| Crystal | Symmetry | Theory | Result |
|---|---|---|---|
| BiHg2Hf4N3 | P-6m2 | r2SCAN | total spin moment per formula unit 0.00 μB |
| tetragonal SrMn2SiAs | P4/mmm, no. 123 | r2SCAN | total magnetic moment 0.00 μB per formula unit |
| L10 NbIr | - | r2SCAN | total spin moment per formula unit 0.00 μB |
| orthorhombic Li2TiS3 | Fddd, no. 70 | r2SCAN | net moment 0.00 μB/formula unit |